DFT results

tribarium tungstate (space group P-1, no. 2)
functional: r2SCAN
unit cell volume (Z = 2): 347.6 Å³

ordered Al0.25In0.5Ga0.25Se0.5S0.5 (space group Cm, no. 8)
functional: LDA
remark: doubtful: it relaxed to a cell whose proportions differ from the given one's by over 8%
unit cell volume (16 atoms): 350.5 Å³

PbCdSe2 (space group R-3m)
functional: r2SCAN
unit-cell volume (hexagonal axes, 24 atoms): 624.9 Å³

Br4CuGa (space group C2, no. 5)
functional: PET-OMat-S (machine-learned potential)
unit-cell volume (12 atoms): 391.3 Å³

monoclinic MnS4Sb2 (space group C2/m, no. 12)
functional: r²SCAN+rVV10
volume of the unit cell: 657.4 Å³
number of atoms in the cell: 28

CrMn8 (space group I4/mmm, no. 139)
functional: PBEsol
unit-cell volume (Z = 2): 188.3 Å³
volume per atom: 10.46 Å³

Heusler AlCu2Zr (space group Fm-3m, no. 225)
functional: EAM (force field)
volume of the unit cell: 243.7 Å³
number of atoms in the cell: 16
volume per atom: 15.23 Å³

CuInO (space group Pma2, no. 28)
functional: rev-vdW-DF2
volume of the conventional unit cell (Z = 4): 211.5 Å³

La3SeS2 (space group P-3m1)
functional: HISS
cell volume (Z = 1): 156.9 Å³

InO6Sr2Tc (space group P21/c, no. 14)
functional: r2SCAN
unit cell volume (20 atoms): 262.4 Å³

O6SnSr2Zr (space group P21/c, no. 14)
functional: r2SCAN
cell volume V: 271.6 Å³
number of formula units Z: 2
volume per atom: 13.58 Å³

AuRhZr (space group I4mm, no. 107)
functional: LDA
unit-cell volume: 100.9 Å³
number of formula units Z: 2

Bi2Zr (space group Pnnm, no. 58)
functional: r²SCAN+rVV10
unit cell volume: 646.1 Å³
number of atoms in the cell: 24

Li2MnO2 (space group I212121, no. 24)
functional: HSE06
cell volume V: 203.8 Å³
number of formula units Z: 4

Al3Pt (space group Pm-3n, no. 223)
functional: EAM (force field)
unit cell volume (Z = 2): 127.3 Å³
volume per atom: 15.92 Å³

B2IrN2NiY2 (space group P-4m2, no. 115)
functional: r2SCAN
cell volume V: 96.25 Å³
number of formula units Z: 1